First-principles data

* Sr3Pd2Sb4 (C2/m): r²SCAN+rVV10 reflectance (450 nm) 42 %, reflectance (550 nm) 41 %, reflectance (633 nm) 46 %, reflectance (650 nm) 47 %
* Hf4C2BiTe (P-6m2): r2SCAN meta-GGA reflectance (450 nm) 41 %, reflectance (550 nm) 51 %, reflectance (633 nm) 55 %, reflectance (650 nm) 55 %
* SrAuZn2In (Imm2): r2SCAN meta-GGA reflectance (450 nm) 53 %, reflectance (550 nm) 70 %, reflectance (633 nm) 72 %, reflectance (650 nm) 72 %
* RuAu2Zn5 (I4/mmm): r2SCAN meta-GGA reflectance (450 nm) 50 %, reflectance (550 nm) 48 %, reflectance (633 nm) 49 %, reflectance (650 nm) 50 %
* europium iron arsenide (I4/mmm): r2SCAN meta-GGA reflectance (450 nm) 43 %, reflectance (550 nm) 45 %, reflectance (633 nm) 48 %, reflectance (650 nm) 47 %
* Zr4Fe4Si7 (I4/mmm): r2SCAN meta-GGA reflectance (450 nm) 49 %, reflectance (550 nm) 48 %, reflectance (633 nm) 52 %, reflectance (650 nm) 52 %
* LaAu2Ga2 (P4/nmm): r2SCAN meta-GGA reflectance (450 nm) 46 %, reflectance (550 nm) 59 %, reflectance (633 nm) 58 %, reflectance (650 nm) 58 %
* NiSe2 (P-3m1): r²SCAN+rVV10 reflectance (450 nm) 62 %, reflectance (550 nm) 65 %, reflectance (633 nm) 62 %, reflectance (650 nm) 62 %